Simulation summary

SCAN predicts that permingeatite (Cu₃SbSe₄) has a unit cell volume (Z = 2) of 359.8 Å³.
MS0 gives Ni₃C (R3̄c) a unit-cell volume (hexagonal axes, Z = 6) of 227.4 Å³.
HSE12 predicts that Rh₂YB₂C (I4/mmm) has a cell volume (Z = 2) of 144.6 Å³.
CHGNet 0.3.0 (machine-learned potential) predicts that MnHfO₄ (P2/c) (remark: not the ground state) has a volume of the conventional unit cell (Z = 2) of 131.4 Å³.
DFT-PBE predicts that AlGaIn₂As₃N (Pm) has a cell volume (Z = 1) of 181.2 Å³.
PET-MAD-S 1.6 (machine-learned potential) predicts that AlGaP₂ (Cm) has a unit cell volume of 490.5 Å³, a number of formula units Z of 6 and a volume per atom of 20.44 Å³.
PET-MAD-S 1.6 (machine-learned potential) predicts that CSi₃ (P3m1) has a volume of the conventional unit cell (4 atoms) of 58.18 Å³.
PET-OMat-S (machine-learned potential) predicts that ordered Ag₂Si₀.₅Ge₀.₅Se₃ (Cm) has a unit cell volume (24 atoms) of 626.5 Å³ and a volume per atom of 26.10 Å³.